First-principles data

[HSE06] monoclinic Sr₄GeSeBr₂ (P2/m, No. 10), same cell size and shape as Sr₄GeSeI₂: theoretical minimum direct band gap = 0.404 eV, optical transition energy (median) = 3.460 eV
[r2SCAN] V2Al3 (C2/m), neutral V vacancy, 30-atom cell: mean outward displacement of first-shell atoms from the defect site = -0.043 Å, maximum host-atom displacement = 0.230 Å
[DD-RSH-CAM] monoclinic lanthanum oxysulfate (C2/c, No. 15), substitutional magnesium on the lanthanum site: charge-state transition level (+2/+1) referenced to the VBM = 2.10 eV, charge-state transition level (+2/+1) under the CBM = 6.45 eV, charge-state transition level (+1/−1) referenced to the VBM = 2.41 eV, charge-state transition level (+1/−1) under the CBM = 6.14 eV
[r2SCAN] monoclinic Ti₂ZrPb₃O₉ (Cm, No. 8): stiffness coefficient c44 = 69.1 GPa, stiffness coefficient c55 = 24.3 GPa, stiffness coefficient c66 = 44.5 GPa, stiffness coefficient c15 = -31.8 GPa, stiffness coefficient c25 = 12.1 GPa, stiffness coefficient c35 = -34.2 GPa
[r²SCAN+rVV10] tetragonal Ni₅Pd₂Fe (I4/mmm, No. 139): near-Fermi-level density of states (DOS, window half-width ≈ 0.2 eV) = 0.707 states/eV per atom, spin polarization near EF = -54.97 %, largest atomic spin magnetic moment = 3.143 Bohr magnetons
[HSE06] TiNb2Mo3 (P4/mmm): theoretical energy band gap = 0.00 eV
[r2SCAN] trigonal GaZnAu₂In (P3m1, No. 156): near-Fermi-level density of states (DOS, window half-width ≈ 0.2 eV) = 0.314 states/eV per atom
[r²SCAN+rVV10] cubic TaIr₃(110) on cubic KMgH₃(110): shortest film–substrate distance = 1.79 Å, interfacial dipole energy = 0.23 eV
[PBEsol] Ga₃PAs₂, (010) thin film, thickness ≈ 10 Å, indexed as {10-10} in the underlying hexagonal cell: length of lattice vector a = 3.939 Å, b = 6.483 Å, average distance from each atom to its closest neighbor = 2.376 Å, vertical height h between the lowest and highest atoms = 8.457 Å
[HSE06] antiperovskite SnSr₃O: theoretical HOMO-LUMO gap = 0.196 eV
[HSE06] orthorhombic SnMgCaAs₂ (Cmc2₁, No. 36): theoretical energy band gap = 1.27 eV
[r²SCAN+rVV10] orthorhombic ScYS₂Br₂ (Pmm2, No. 25): valence-band density-of-states effective mass = 1.5 mₑ, NV (300 K) = 4.7e+19 cm^-3, splitting of the top two valence bands = 0.00 eV
[HSE06] rhombohedral Sn₃BiLiTe₅ (R3m, No. 160): theoretical minimum vertical gap between the valence and conduction bands = 0.45 eV, theoretical band gap with SOC = 0.00 eV
[r2SCAN] monoclinic Zn₃Cu₈Ni (Pm, No. 6): stiffness coefficient c46 = 0.2 GPa
[r²SCAN+rVV10] CsTlAg2Br6 (R3): shortest Tl–Br bond length = 2.79 Å, shortest Ag–Br bond length = 2.82 Å, shortest Cs–Br bond length = 3.44 Å
[r2SCAN] ZrNbSi (I4/mmm): abs. cross section per particle volume (small sphere in water, 400–700 nm) = 13 μm²/μm³, abs. cross section per particle volume (small sphere in water, 700–1350 nm) = 4.7 μm²/μm³
[r²SCAN with hybrid band edges] monolayer MoS₂ covered by a-AlTaO₄ (remark: a learned potential made the glass; this method failed its lab check): CBO (AlTaO₄ relative to MoS₂) = 1.552 eV, VBO (MoS₂ relative to AlTaO₄) = 2.721 eV
[r2SCAN] orthorhombic PtCo₂ (Cmcm, No. 63): bare conduction-electron plasma energy Ep = 5.40 eV, minimum unscreened plasma energy over polarizations = 5.23 eV, −ε′/ε″ (633 nm) = 0.37, total solar absorptance of an opaque surface = 31 %, visible light transmittance of a 10 nm film = 14 %, bandwidth of hyperbolic dispersion = 0.00 eV
[PET-OMat-S (machine-learned potential)] orthorhombic NbTa₂B₄ (Immm, No. 71): lowest q = 0 optical phonon frequency ν_opt (minus sign if imaginary) = 146.0 cm^-1
[r2SCAN] orthorhombic GaMnCr₂ (Imm2, No. 44): E_form = -0.07 eV per atom
[r²SCAN with HSE06 band edges] orthorhombic MgCaGe (Pnma, No. 62), magnesium-on-calcium antisite, under the most favorable growth conditions for the defect: energy of formation for net charge 0 with the electron chemical potential at the VBM = 0.31 eV
[revTPSS] rhombohedral Ni₂ScAsO₆ (R3, No. 146), substitutional cadmium on the scandium site, 1/4 substitution: total spin magnetic moment of the cell = 1 Bohr magnetons, largest atomic spin magnetic moment = 1.514 Bohr magnetons
[r²SCAN + spin-orbit coupling] triclinic C₃₂H₂₂Cl₂N₂O₄Pd (P1̄, No. 2): spin splitting ΔEVB = 0.00 meV, linear-in-k valence-band spin-splitting parameter = 0.00 eV Å, SOC-induced conduction-band spin splitting = 0.00 meV, spin-splitting coefficient α for conduction electrons = 0.00 eV Å
[r2SCAN] hexagonal AlBaSi (P6̄m2, No. 187): K0 = 52 GPa
[r²SCAN+rVV10] tetragonal BiPd₅Se₂ (I4/mmm, No. 139): occupation n_4p per Se atom = 4.3, selenium 4p band centre (filled states only, Fermi level at zero) = -3.98 eV
[r2SCAN] tetragonal Zn₄PdCa₅ (P4/mmm, No. 123): calcium 3d density of states at the Fermi energy per eV per calcium atom = 0.51, palladium 4d density of states at the Fermi energy per eV per palladium atom = 0.060, zinc 3d density of states at the Fermi energy per eV per zinc atom = 0.005
[PBEsol] monoclinic TiGaAl₃O₈ (Cm, No. 8) (remark: doubtful): reciprocal of the direction-averaged inverse hole effective mass = 3.648 mₑ
[r2SCAN] monoclinic InCuAgF₆ (C2/c, No. 15): stiffness coefficient c46 = -3.7 GPa
[r2SCAN] hexagonal CuLa₃GeS₇ (P6₃, No. 173): Raman shift Δν̃ of the most intense peak = 363 cm^-1, area fraction of the most intense Raman line in per cent = 40, absolute Raman efficiency of the dominant peak = 1300 ×10⁻⁹ per cm per sr, sum of the scattering efficiencies of all Raman lines = 3200 ×10⁻⁹ per cm per sr, average electronic contribution to the dielectric constant = 6.71
[r²SCAN with HSE06's shift] glassy 60.3HfO₂-25.4TiO₂-5.8Al₂O₃-8.5SiO₂ (mol%) (remark: a learned potential made the glass): theoretical Tauc optical gap = 4.461 eV, refractive index (633 nm) = 2.076
[r2SCAN] tetragonal ZnPtRh₂ (I4̄m2, No. 119): D(EF) = 0.79 per eV per atom
[r²SCAN + spin-orbit coupling] Sc2Co3Al (P63/mmc): cobalt orbital moment m_orb for S ∥ c = 0.070 Bohr magnetons, μ_orb of Co (spins ∥ a) = 0.067 Bohr magnetons